With r²SCAN, we obtain for triclinic ZrCaGeO5 [P-1] a root-mean-square displacement of calcium atoms along a at 298 K of 0.088 Å, a root mean square displacement (RMSD) of Ca along the crystallographic b axis at 298 K of 0.080 Å, an rms vibrational amplitude of calcium in the c direction at 298 K of 0.140 Å, a root-mean-square displacement of zirconium atoms along a at 298 K of 0.070 Å, a root mean square displacement (RMSD) of Zr along the crystallographic b axis at 298 K of 0.065 Å and an rms vibrational amplitude of zirconium in the c direction at 298 K of 0.065 Å.
Calculations on monoclinic YAsP4 [P21/m] with r²SCAN yield a root-mean-square displacement of phosphorus atoms along a at 298 K of 0.086 Å, a root mean square displacement (RMSD) of P along the crystallographic b axis at 298 K of 0.083 Å and an rms vibrational amplitude of phosphorus in the c direction at 298 K of 0.081 Å.
With r²SCAN, we obtain for orthorhombic Cu4O9P2 [Pnma] a root-mean-square displacement of oxygen atoms along a at 298 K of 0.078 Å, a root mean square displacement (RMSD) of O along the crystallographic b axis at 298 K of 0.098 Å and an rms vibrational amplitude of oxygen in the c direction at 298 K of 0.111 Å.
Calculations on VCr2C [Cmcm] with r²SCAN yield a root-mean-square displacement of vanadium atoms along a at 298 K of 0.053 Å, a root mean square displacement (RMSD) of V along the crystallographic b axis at 298 K of 0.063 Å, an rms vibrational amplitude of vanadium in the c direction at 298 K of 0.068 Å, a root-mean-square displacement of chromium atoms along a at 298 K of 0.052 Å, a root mean square displacement (RMSD) of Cr along the crystallographic b axis at 298 K of 0.054 Å and an rms vibrational amplitude of chromium in the c direction at 298 K of 0.050 Å.
With r2SCAN+rVV10, we obtain for trigonal Mn2SrSb2 [P-3m1] an rms vibrational amplitude of strontium in the c direction at 298 K of 0.103 Å, an rms vibrational amplitude of strontium in a direction perpendicular to c at 298 K of 0.106 Å, an rms vibrational amplitude of manganese in the c direction at 298 K of 0.103 Å, an rms vibrational amplitude of manganese in a direction perpendicular to c at 298 K of 0.111 Å, an rms vibrational amplitude of antimony in the c direction at 298 K of 0.095 Å and an rms vibrational amplitude of antimony in a direction perpendicular to c at 298 K of 0.101 Å.
Calculations on monazite-type CaSeO4 [P21/c] with r²SCAN yield a root-mean-square displacement of oxygen atoms along a at 298 K of 0.112 Å, a root mean square displacement (RMSD) of O along the crystallographic b axis at 298 K of 0.117 Å and an rms vibrational amplitude of oxygen in the c direction at 298 K of 0.111 Å.
With r²SCAN, we obtain for monoclinic Cd2Na3SbO6 [C2/m] a root-mean-square displacement of sodium atoms along a at 298 K of 0.126 Å, a root mean square displacement (RMSD) of Na along the crystallographic b axis at 298 K of 0.109 Å, an rms vibrational amplitude of sodium in the c direction at 298 K of 0.114 Å, a root-mean-square displacement of cadmium atoms along a at 298 K of 0.070 Å, a root mean square displacement (RMSD) of Cd along the crystallographic b axis at 298 K of 0.069 Å and an rms vibrational amplitude of cadmium in the c direction at 298 K of 0.093 Å.
With r²SCAN, we obtain for SrMnPF [P4/nmm] an rms vibrational amplitude of strontium in the c direction at 298 K of 0.089 Å, an rms vibrational amplitude of strontium in a direction perpendicular to c at 298 K of 0.088 Å, an rms vibrational amplitude of manganese in the c direction at 298 K of 0.091 Å, an rms vibrational amplitude of manganese in a direction perpendicular to c at 298 K of 0.080 Å, an rms vibrational amplitude of phosphorus in the c direction at 298 K of 0.086 Å and an rms vibrational amplitude of phosphorus in a direction perpendicular to c at 298 K of 0.085 Å.
With r²SCAN, we obtain for orthorhombic HfCaS3 [Pnma] a root-mean-square displacement of sulfur atoms along a at 298 K of 0.091 Å, a root mean square displacement (RMSD) of S along the crystallographic b axis at 298 K of 0.097 Å and an rms vibrational amplitude of sulfur in the c direction at 298 K of 0.095 Å.
With r2SCAN+rVV10, we obtain for orthorhombic AgK2P [Cmcm] a root-mean-square displacement of potassium atoms along a at 298 K of 0.157 Å, a root mean square displacement (RMSD) of K along the crystallographic b axis at 298 K of 0.153 Å, an rms vibrational amplitude of potassium in the c direction at 298 K of 0.159 Å, a root-mean-square displacement of silver atoms along a at 298 K of 0.151 Å, a root mean square displacement (RMSD) of Ag along the crystallographic b axis at 298 K of 0.119 Å and an rms vibrational amplitude of silver in the c direction at 298 K of 0.116 Å.
Calculations on monoclinic InTeBr [P21/c] with r2SCAN+rVV10 yield a root-mean-square displacement of indium atoms along a at 298 K of 0.185 Å, a root mean square displacement (RMSD) of In along the crystallographic b axis at 298 K of 0.132 Å, an rms vibrational amplitude of indium in the c direction at 298 K of 0.140 Å, a root-mean-square displacement of tellurium atoms along a at 298 K of 0.154 Å, a root mean square displacement (RMSD) of Te along the crystallographic b axis at 298 K of 0.144 Å and an rms vibrational amplitude of tellurium in the c direction at 298 K of 0.139 Å.
With r²SCAN, we obtain for tetragonal Mn2LaGe2 [I4/mmm] an rms vibrational amplitude of lanthanum in the c direction at 298 K of 0.083 Å, an rms vibrational amplitude of lanthanum in a direction perpendicular to c at 298 K of 0.076 Å, an rms vibrational amplitude of manganese in the c direction at 298 K of 0.083 Å, an rms vibrational amplitude of manganese in a direction perpendicular to c at 298 K of 0.088 Å, an rms vibrational amplitude of germanium in the c direction at 298 K of 0.087 Å and an rms vibrational amplitude of germanium in a direction perpendicular to c at 298 K of 0.081 Å.
Calculations on orthorhombic MnBaKO4 [Pnma] with r2SCAN+U yield a root-mean-square displacement of potassium atoms along a at 298 K of 0.138 Å, a root mean square displacement (RMSD) of K along the crystallographic b axis at 298 K of 0.132 Å, an rms vibrational amplitude of potassium in the c direction at 298 K of 0.149 Å, a root-mean-square displacement of barium atoms along a at 298 K of 0.087 Å, a root mean square displacement (RMSD) of Ba along the crystallographic b axis at 298 K of 0.118 Å and an rms vibrational amplitude of barium in the c direction at 298 K of 0.093 Å.
Calculations on orthorhombic AuCuS [Cmcm] with r²SCAN yield a root-mean-square displacement of sulfur atoms along a at 298 K of 0.136 Å, a root mean square displacement (RMSD) of S along the crystallographic b axis at 298 K of 0.178 Å and an rms vibrational amplitude of sulfur in the c direction at 298 K of 0.165 Å.
Calculations on tetragonal NaRbO [P4/nmm] with r²SCAN yield an rms vibrational amplitude of rubidium in the c direction at 298 K of 0.135 Å, an rms vibrational amplitude of rubidium in a direction perpendicular to c at 298 K of 0.157 Å, an rms vibrational amplitude of sodium in the c direction at 298 K of 0.131 Å, an rms vibrational amplitude of sodium in a direction perpendicular to c at 298 K of 0.112 Å, an rms vibrational amplitude of oxygen in the c direction at 298 K of 0.120 Å and an rms vibrational amplitude of oxygen in a direction perpendicular to c at 298 K of 0.113 Å.
With r²SCAN, we obtain for tetragonal AgPN2 [I-42d] an rms vibrational amplitude of silver in the c direction at 298 K of 0.098 Å, an rms vibrational amplitude of silver in a direction perpendicular to c at 298 K of 0.088 Å, an rms vibrational amplitude of phosphorus in the c direction at 298 K of 0.055 Å, an rms vibrational amplitude of phosphorus in a direction perpendicular to c at 298 K of 0.054 Å, an rms vibrational amplitude of nitrogen in the c direction at 298 K of 0.073 Å and an rms vibrational amplitude of nitrogen in a direction perpendicular to c at 298 K of 0.068 Å.
Calculations on tetragonal ZrOS with r²SCAN yield an rms vibrational amplitude of zirconium in the c direction at 298 K of 0.060 Å, an rms vibrational amplitude of zirconium in a direction perpendicular to c at 298 K of 0.055 Å, an rms vibrational amplitude of oxygen in the c direction at 298 K of 0.066 Å, an rms vibrational amplitude of oxygen in a direction perpendicular to c at 298 K of 0.064 Å, an rms vibrational amplitude of sulfur in the c direction at 298 K of 0.060 Å and an rms vibrational amplitude of sulfur in a direction perpendicular to c at 298 K of 0.070 Å.
With r²SCAN, we obtain for trigonal PtRb2C2 [P-3m1] an rms vibrational amplitude of rubidium in the c direction at 298 K of 0.194 Å, an rms vibrational amplitude of rubidium in a direction perpendicular to c at 298 K of 0.152 Å, an rms vibrational amplitude of platinum in the c direction at 298 K of 0.086 Å, an rms vibrational amplitude of platinum in a direction perpendicular to c at 298 K of 0.138 Å, an rms vibrational amplitude of carbon in the c direction at 298 K of 0.089 Å and an rms vibrational amplitude of carbon in a direction perpendicular to c at 298 K of 0.144 Å.
With r²SCAN, we obtain for monoclinic RbC2O2 [C2/m] a root-mean-square displacement of oxygen atoms along a at 298 K of 0.187 Å, a root mean square displacement (RMSD) of O along the crystallographic b axis at 298 K of 0.139 Å and an rms vibrational amplitude of oxygen in the c direction at 298 K of 0.178 Å.
With r2SCAN+rVV10, we obtain for CaSeO4·2H2O [C2/c] a root-mean-square displacement of selenium atoms along a at 298 K of 0.086 Å, a root mean square displacement (RMSD) of Se along the crystallographic b axis at 298 K of 0.099 Å, an rms vibrational amplitude of selenium in the c direction at 298 K of 0.094 Å, a root-mean-square displacement of oxygen atoms along a at 298 K of 0.144 Å, a root mean square displacement (RMSD) of O along the crystallographic b axis at 298 K of 0.134 Å and an rms vibrational amplitude of oxygen in the c direction at 298 K of 0.134 Å.
With r²SCAN, we obtain for K2NaAlO3 [Cmme] a root-mean-square displacement of potassium atoms along a at 298 K of 0.120 Å, a root mean square displacement (RMSD) of K along the crystallographic b axis at 298 K of 0.135 Å, an rms vibrational amplitude of potassium in the c direction at 298 K of 0.108 Å, a root-mean-square displacement of sodium atoms along a at 298 K of 0.101 Å, a root mean square displacement (RMSD) of Na along the crystallographic b axis at 298 K of 0.108 Å and an rms vibrational amplitude of sodium in the c direction at 298 K of 0.110 Å.
With r²SCAN, we obtain for orthorhombic Bi2Sr2O5 [Pnma] a root-mean-square displacement of strontium atoms along a at 298 K of 0.104 Å, a root mean square displacement (RMSD) of Sr along the crystallographic b axis at 298 K of 0.084 Å, an rms vibrational amplitude of strontium in the c direction at 298 K of 0.087 Å, a root-mean-square displacement of bismuth atoms along a at 298 K of 0.096 Å, a root mean square displacement (RMSD) of Bi along the crystallographic b axis at 298 K of 0.092 Å and an rms vibrational amplitude of bismuth in the c direction at 298 K of 0.090 Å.
With r²SCAN, we obtain for orthorhombic CaB2S4 [Cccm] a root-mean-square displacement of sulfur atoms along a at 298 K of 0.078 Å, a root mean square displacement (RMSD) of S along the crystallographic b axis at 298 K of 0.090 Å and an rms vibrational amplitude of sulfur in the c direction at 298 K of 0.090 Å.
With r2SCAN+rVV10, we obtain for orthorhombic Cd4Te3S [Pmn21] a root-mean-square displacement of sulfur atoms along a at 298 K of 0.128 Å, a root mean square displacement (RMSD) of S along the crystallographic b axis at 298 K of 0.130 Å and an rms vibrational amplitude of sulfur in the c direction at 298 K of 0.130 Å.